trigonal Sc4ZrN2 (P3m1) by r2SCAN meta-GGA → volume of the conventional unit cell (77 atoms) 1292 Å³